{"compound": "monoclinic Ge1 S1 Se1", "space_group": "C2/c", "method": "r²SCAN+D4", "cell volume V (Z = 16) [Å³]": 1256, "volume per atom [Å³]": 26.17}
{"compound": "PtPdTe3Se", "space_group": "P3m1", "method": "PET-OMAD-S (machine-learned potential)", "cell volume V (6 atoms) [Å³]": 136.8}
{"compound": "orthorhombic K1 La1 Pb1 Se1 Te2", "space_group": "Cmcm", "method": "DFT (r2SCAN)", "cell volume V [Å³]": 917.3, "number of atoms in the cell": 24}
{"compound": "NpAl2", "space_group": "Fd-3m", "method": "DFT (r2SCAN)", "cell volume V [Å³]": 485.0, "number of formula units Z": 8, "volume per atom [Å³]": 20.21}
{"compound": "wurtzite GaN", "space_group": "P63mc", "method": "WC", "cell volume V (4 atoms) [Å³]": 47.27}
{"compound": "orthorhombic Ca1 Ge3 Rh5", "space_group": "Cmcm", "method": "DFT (r2SCAN)", "cell volume V [Å³]": 612.7, "number of formula units Z": 4}
{"compound": "MgCd2Hf3N6", "space_group": "P31m", "method": "DFT (r2SCAN)", "cell volume V (12 atoms) [Å³]": 158.8, "volume per atom [Å³]": 13.23}
{"compound": "Mo2IrPt", "space_group": "Pmm2", "method": "DFT (r2SCAN)", "cell volume V [Å³]": 59.60, "number of formula units Z": 1}